Calculated properties

Within r²SCAN with HSE06 band edges, the Al_Sc defect in Sc₂S₃ [C2/m] (Wyck. 2a, frac. coords. 0 0 0, most defect-favoring growth limit) is found to have a formation energy (charge +2, Fermi level at VBM) of 1.07 eV and a formation energy (charge 0, Fermi level at VBM) of 0.38 eV. Within r2SCAN meta-GGA, W3Mo5 [Im-3m] is found to have a bare Drude plasma energy of 7.43 eV, a lowest plasmon energy of 15.60 eV, a solar absorptance αs (opaque) of 35 %, a visible transmittance T_vis at a film thickness of 10 nm of 16 % and an average imaginary part of the interband relative permittivity (800–2500 nm) of 28. The (001) surface of WO₂ [Pna2₁] was studied in r²SCAN+U (remark: may be polar), where its surface energy σ equals 1.8 J m-2. Within r2SCAN meta-GGA, Tl2U3HfO12 [R-3m] is found to have an energy above the hull (EAH) of 55 meV atom⁻¹, a cohesive energy of 6.32 eV/atom, a mass density of 7.32 g/cm^3 and a formation energy with SOC of -2.950 eV/atom. Within r²SCAN+rVV10, Ba2SmUS6 [P21/c] is found to have a mean atoms-in-molecules (AIM) charge on Ba of 1.53 e, a mean atoms-in-molecules (AIM) charge on Sm of 1.94 e, a mean atoms-in-molecules (AIM) charge on U of 2.19 e and a mean atoms-in-molecules (AIM) charge on S of -1.20 e. RuPtGa2 [P4/mmm] was studied in r2SCAN meta-GGA, where its average Bader volume per Ru atom equals 16.3 Å3, its average Bader volume per Pt atom equals 18.5 Å3 and its average Bader volume per Ga atom equals 10.6 Å3. Within r²SCAN+rVV10, C2/m CuAl(001) on P-3m1 CaMg2As2(0001) is found to have a minimum interfacial distance of 2.43 Å and a potential step due to the interface dipole of 1.33 eV. Within DFT (PBEsol), Sc₄As₂BiSb [R-3m] (superlattice with 1/1 periodicity) is found to have a formation energy per atom of -1.1 eV/atom. Within r²SCAN+rVV10, Ba2Bi3Sb2 [C2/m] is found to have a number of electrons in occupied 5s states per Sb atom of 1.8, a mean energy of the filled antimony 5s states measured from the Fermi level of -9.00 eV, a number of electrons in occupied 5p states per Sb atom of 3.8 and a mean energy of the filled antimony 5p states measured from the Fermi level of -2.45 eV. The (021) surface of La₃GaSe₆ [Cmc2₁] was studied in r2SCAN meta-GGA, where its surface energy σ equals 0.5 J m-2. Within DFT (PBEsol), Ba2NbO4 [I4/mmm] is found to have an elastic constant C33 of 206.7 GPa, an elastic constant C44 of 40.50 GPa, a VRH Poisson's ratio of 0.305, a vL (polycrystal) of 5.553 km/s, a polycrystalline shear wave velocity of 2.940 km/s and an elastic-constant Debye temperature TD of 390.9 K. The (10-10) surface of LiMg₄Ru₂H₁₃ [P6₃/mmc] (top layer half a layer of Mg₄H₆, then 4 H) was studied in r2SCAN meta-GGA, where its calculated surface band gap equals 3.19 eV.